Computed values

Crystal, Symmetry, Functional, Theoretical difference between the minimum direct gap and the fundamental gap with the TASK functional [eV]
Zn4BeSi2O10, "P21, No. 4", TASK, 0.59
Ga4TeSe3, "P63mc, No. 186", TASK, 0.00